DFT results

LiSrAuSnP [P4/nmm, #129] was studied in DFT (r2SCAN), where its mass density equals 6.70 g cm⁻³, its cohesive energy of the solid equals 3.48 eV per atom and its Fermi-level density of states equals 0.192 per eV per atom.
Within r²SCAN+rVV10, KHf3Bi5 [P6/mmm] is found to have a mass density of 9.40 g cm⁻³, a cohesive energy of the solid of 4.02 eV per atom and a Fermi-level density of states of 0.49 per eV per atom.
NaZnP [P4/nmm, #129] was studied in DFT (r2SCAN), where its mass density equals 3.56 g cm⁻³, its decomposition energy (negative if stable) equals 21 meV/atom and its cohesive energy of the solid equals 2.51 eV per atom.
Within r²SCAN+rVV10, Na7P5O16 [P1, #1] is found to have a mass density of 2.47 g cm⁻³, a decomposition energy (negative if stable) of 63 meV/atom and a cohesive energy of the solid of 4.93 eV per atom.
When MgI2 (P-3m1) is measured, the density is 4.43 g/cm³ (observed density) and the cohesive energy is 180 kcal/mol. MgI2 (magnesium iodide) [Pbcn, #60] was studied in r²SCAN+rVV10, where its mass density equals 4.61 g cm⁻³, its decomposition energy (negative if stable) equals 70 meV/atom and its cohesive energy of the solid equals 2.73 eV per atom.
Within r²SCAN+rVV10, Cs2Ag2GeTe4 [Ibam, #72] is found to have a mass density of 5.62 g cm⁻³, a decomposition energy (negative if stable) of -1 meV/atom and a cohesive energy of the solid of 3.03 eV per atom.
Cu3Be2B2S7 [C2, #5] (no spin) was studied in DFT-PBE, where its mass density equals 3.63 g cm⁻³, its cohesive energy of the solid equals 4.24 eV per atom and its Fermi-level density of states equals 0.58 per eV per atom.
Li2BeTiO4 [Pc, #7] was studied in DFT (r2SCAN), where its mass density equals 2.89 g cm⁻³, its decomposition energy (negative if stable) equals 55 meV/atom and its cohesive energy of the solid equals 5.72 eV per atom.
Experiment gives BaCl2 (Fm-3m) a = 7.311 Å (fluorite). Experiment gives BaCl2 (α, monoclinic) a density of 3.856 g/cm³ (297 K). fluorite-type barium chloride was studied in DFT-PBE, where its mass density equals 3.434 g cm⁻³, its average nearest-neighbor distance equals 3.198 Å, its unit-cell parameter a equals 7.385 Å and its mean separation ⟨d⟩ between barium and its 8 closest neighbors equals 3.198 Å.
Within DFT-PBE, La2CeO4Te [P4/mmm, #123] is found to have a mass density of 6.65 g cm⁻³, a decomposition energy (negative if stable) of 26 meV/atom and a cohesive energy of the solid of 6.60 eV per atom.
Within r²SCAN+rVV10, Li4Zn5Si3 [Pmm2, #25] is found to have a mass density of 4.18 g cm⁻³, a cohesive energy of the solid of 2.55 eV per atom and a Fermi-level density of states of 0.238 per eV per atom.
Experimentally, BF3 (phase not stated) has a density of 1.87 g/cm³ (143 K, solid, relative density). BF3 (boron trifluoride) [P4_12_12, #92] was studied in r²SCAN+D4, where its mass density equals 2.15 g cm⁻³.
Within DFT (r2SCAN), LuAgAs2 [P4/nmm, #129] is found to have a mass density of 9.10 g cm⁻³, a decomposition energy (negative if stable) of 85 meV/atom, a cohesive energy of the solid of 4.00 eV per atom and a Fermi-level density of states of 0.21 per eV per atom.
BiAlIrO6 [P312, #149] was studied in DFT (r2SCAN), where its mass density equals 7.99 g cm⁻³, its decomposition energy (negative if stable) equals 23 meV/atom and its cohesive energy of the solid equals 4.94 eV per atom.
HgF3 [Ibam, #72] was studied in r²SCAN+U, where its mass density equals 5.49 g cm⁻³ and its Fermi-level density of states equals 0.19 per eV per atom.
NbMo [Pm-3m, #221] (1 + 1 superlattice) was studied in DFT-PBEsol, where its mass density equals 9.618 g cm⁻³, its average nearest-neighbor distance equals 2.767 Å, its unit-cell parameter a equals 3.195 Å, its mean separation ⟨d⟩ between molybdenum and its 8 closest neighbors equals 2.767 Å and its mean separation ⟨d⟩ between niobium and its 8 closest neighbors equals 2.767 Å.